compound; symmetry; theory; remark; result
Sb2O5; C2/c, no. 15; GGA-PBE; -; net moment per formula unit 0.00 μB
GeS2; Pnma, no. 62; r²SCAN; -; net magnetic moment 0.00 μB per formula unit
CoMoBr6; P1, no. 1; r2SCAN+U+rVV10; the magnetic order is undecided; net magnetic moment 1.00 μB per formula unit
Pd3Pt4Au2; P3m1; r²SCAN; -; total magnetic moment per formula unit 1.39 μB
Zn16RhSi15O48; P1; r²SCAN; the magnetic order is undecided; total magnetic moment 1.00 μB per formula unit
LaAgGa; I41md; r²SCAN; -; total magnetic moment 0.00 μB/formula unit
FeNb2O6; P42/mnm, no. 136; r2SCAN+U; -; magnetic moment 0.00 μB/formula unit
BiCd2AlO6; P21/c; r²SCAN; -; M_tot per f.u. 0.00 μB
Nb4CrN5; I4/m, no. 87; r2SCAN+rVV10; another spin order may be lower; total spin moment 2.72 μB/formula unit
CrPd2Au; P4/mmm, no. 123; optB88-vdW; other calculations of this phase find no net moment; net magnetic moment 3.52 μB/formula unit
VB2F8; C2/m, no. 12; LDA; -; total spin moment 3.00 μB per formula unit
CaMn2(P2O7)2; P1, no. 1; r2SCAN+U; -; total magnetic moment 0.00 μB per formula unit
Zn3Te2S; I-4m2; r2SCAN+rVV10; -; total magnetic moment 0.00 μB per formula unit
BaWTeO5F2; P21/c, no. 14; r2SCAN+rVV10; -; net moment per formula unit 0.00 μB
Y7Zn2H10; I4/mmm, no. 139; r²SCAN; -; net moment per formula unit 0.00 μB
Fe6CoPt2Ni; P4mm; GGA-PBEsol; another spin order may be lower; total magnetic moment 19.26 μB/formula unit
Ca2FeO3F; P4/nmm, no. 129; r²SCAN; -; magnetic moment per formula unit 0.00 μB
Mn3CuN; P-4m2, no. 115; optB86b-vdW; -; total magnetic moment 0.00 μB/formula unit
half-Heusler TaFeSb; F-43m; r²SCAN; -; magnetic moment 0.00 μB per formula unit
Sr2Bi2NiTe2O12; R-3, no. 148; r²SCAN; another spin order may be lower; magnetic moment per formula unit 2.00 μB
Hf2Co2Ir2InGa; P-4m2, no. 115; r²SCAN; -; magnetic moment 0.00 μB per formula unit
TlNpH2F8; P-1, no. 2; r2SCAN+rVV10; -; magnetic moment 2.00 μB/formula unit
MnMo; P4/nmm, no. 129; PBEsol+SOC; not the ground state; total magnetic moment 1.26 μB/formula unit
Co8FeRu5Ni2; I-42m, no. 121; HSE06; another spin order may be lower; total spin moment per formula unit 26.56 μB
NiPd3Zn; C2/c, no. 15; r²SCAN; -; total spin moment 1.21 μB per formula unit
KSc2F7; Cmmm, no. 65; r2SCAN+rVV10; -; total spin moment 0.00 μB/formula unit
MgMnTeSe; Pmm2, no. 25; PBEsol+U+SOC; another spin order may be lower; net moment 5.00 μB/formula unit
GdHBr2; P63/mmc, no. 194; r2SCAN+D3(BJ); other calculations of this phase find no net moment; net moment 7.0 μB/formula unit
PdMoF7; Imma, no. 74; r2SCAN+U; -; M_tot per f.u. 1.00 μB
ScCoC2H; Amm2, no. 38; GGA-PBE; -; M_tot per f.u. 0.00 μB
WRh3; P63/mmc, no. 194; r²SCAN; -; net magnetic moment 0.00 μB per formula unit
orthorhombic CaVO3; Pnma; r2SCAN+U; -; net moment per formula unit 0.00 μB